[r²SCANh] trigonal CaZn2N2 (space group P-3m1): unit cell volume = 61.00 Å³, number of formula units Z = 1
[r²SCAN+rVV10] rhombohedral CsBaF3 (space group R3c): unit cell volume (hexagonal axes) = 724.8 Å³, number of atoms in the cell = 30
[PET-OMAD-S (machine-learned potential)] Si5CSn4 (space group R3m): unit cell volume (hexagonal axes) = 694.2 Å³, number of atoms in the cell = 30
[HSE] Na2PdNiH6 (space group P-3m1): unit cell volume = 109.1 Å³, number of formula units Z = 1
[r²SCAN] tetragonal YAu2Si2 (space group I4/mmm): unit cell volume (Z = 2) = 183.6 Å³
[DFT-LDA] Y2AlSi2 (space group C2/m): unit cell volume (Z = 2) = 192.9 Å³
[HSE] chalcopyrite CdGeAs2: unit cell volume (16 atoms) = 405.0 Å³
[r²SCAN+rVV10] KAg3Te2 (space group P321): unit cell volume (Z = 1) = 179.4 Å³
[PET-MAD-S 1.6 (machine-learned potential)] trigonal MgZn5STe5 (space group P3m1): unit cell volume = 333.2 Å³, number of formula units Z = 1
[PW91] Pd3Te (space group Fm-3m): unit cell volume (16 atoms) = 276.1 Å³
[BEEF-vdW] SrO2 (space group I4/mmm): unit cell volume = 88.74 Å³, number of atoms in the cell = 6
[PET-OMat-S (machine-learned potential)] orthorhombic Ta3CN2 (space group Imm2): unit cell volume (Z = 4) = 281.7 Å³